DFT results

NaBiB<sub>2</sub>O<sub>5</sub> (space group C2) was studied in r²SCAN, where its unit cell volume (18 atoms) equals 241.7 Å³ and its volume per atom equals 13.43 Å³.

β-YDS (space group C2/m) was studied in SevenNet-l3i5 (machine-learned potential), where its cell volume equals 295.4 Å³ and its number of atoms in the cell equals 22.

Within PBEsol, ZnAlBTe<sub>4</sub> (space group I-4) is found to have a volume of the conventional unit cell (Z = 2) of 384.9 Å³.

BaSrPCl (space group P4/mmm) was studied in PET-OMat-S (machine-learned potential), where its volume of the conventional unit cell equals 128.7 Å³ and its number of atoms in the cell equals 4.

intermetallic GdAu<sub>2</sub>Li (space group Fm-3m) was studied in PET-OMat-S (machine-learned potential), where its conventional cell volume equals 335.8 Å³ and its number of formula units Z equals 4.

titanium germanide (TiGe) (space group F-43m) was studied in SCAN, where its volume of the conventional unit cell (Z = 4) equals 196.4 Å³ and its volume per atom equals 24.56 Å³.

calcium manganese vanadium oxide (CaMn<sub>2</sub>V<sub>2</sub>O<sub>7</sub>) (space group Cmc2<sub>1</sub>) was studied in PBE+U, where its conventional cell volume (48 atoms) equals 539.0 Å³.

Within SevenNet-0 (machine-learned potential), intermetallic TiHfAu (space group P4/nmm) (remark: doubtful: it relaxed to a cell whose proportions differ from the given one's by over 8%) is found to have a unit-cell volume (Z = 2) of 113.4 Å³ and a volume per atom of 18.91 Å³.

Within PBEsol, W<sub>2</sub>CSi (space group Imm2) is found to have a unit cell volume of 100.4 Å³, a number of atoms in the cell of 8 and a volume per atom of 12.55 Å³.

Within Stillinger-Weber (force field), Cd3Zn3S2Te4 (space group Pm) is found to have a cell volume V (12 atoms) of 334.9 Å³.

Ta (space group Im-3m) was studied in MACE-MPA-0 (machine-learned potential), where its cell volume V equals 36.55 Å³ and its number of atoms in the cell equals 2.

tungsten tin oxide (WSnO<sub>4</sub>) (space group Pnna) was studied in PET-OMAD-S (machine-learned potential), where its volume of the unit cell (24 atoms) equals 325.3 Å³ and its volume per atom equals 13.56 Å³.